DFT results

crystal	symmetry	functional	ε1 at 633 nm	imaginary dielectric function ε2(633 nm)
MnAlCr4S8	F-43m	DFT-r2SCAN	9.0	2.5
IrAuB	Fddd	DFT-r2SCAN	5.1	23
Sr₂CuZn₃	Fmmm, orthorhombic	DFT-r2SCAN	-13	7.3
Zr₄SnS₈	R3̄m, rhombohedral	DFT-r2SCAN	8.5	1.7
BaMo3As3	P63/m	DFT-r2SCAN	18	12
Ba₃Al₂Ge₂	Immm, orthorhombic	DFT-r2SCAN	8.0	15
Sc₈Se	P6̄2m, hexagonal	DFT-r2SCAN	3.0	22
Sr₂NiZn₇	P4̄m2, tetragonal	DFT-r2SCAN	-13	14
Ni₂S	C2/c, monoclinic	DFT-r2SCAN	1.8	17
La₂Co₃Sn	R3̄m, rhombohedral	DFT-r2SCAN	5.1	20
La₃Au₈Al₃	C2/m, monoclinic	DFT-r2SCAN	-4.6	15
LaAu₂In₄	Pnma, orthorhombic	DFT-r2SCAN	-5.3	30
YAuGa₃	I4mm, tetragonal	DFT-r2SCAN	-2.8	33
LaPt₄Zn	P6̄m2, hexagonal	DFT-r2SCAN	-2.2	21
Na₂Sr₆Rh	Fm3̄m, cubic	DFT-r2SCAN	-5.8	4.3
Pt₃Cu	Cmmm, orthorhombic	DFT-r2SCAN	-19	19
Ca₃Pt₂As₄	C2/m, monoclinic	DFT-r2SCAN	9.3	14
Ti₂AgN	R3̄m, rhombohedral	DFT-r2SCAN	3.1	14
TbPdAs	Pnma, orthorhombic	DFT-r2SCAN	14	18
La2RuIr3P4	P-4m2	DFT-r2SCAN	7.0	14
Sc₄Rh₂Pt	R3̄m, rhombohedral	DFT-r2SCAN	-2.4	20
La₅Si₃C	P6₃/mcm, hexagonal	DFT-r2SCAN	8.5	16
ordered Hf₀.₂₅Zr₀.₇₅Pd	Pm, monoclinic	DFT-r2SCAN	-2.3	20
RbHgSnTe₃	Cmcm, orthorhombic	r²SCAN+rVV10	12	5.5